Simulation summary

orthorhombic Ti3AlN5 (Cmcm, orthorhombic) / DFT (r2SCAN) / volume of the conventional unit cell: 340.2 Å³ / number of atoms in the cell: 36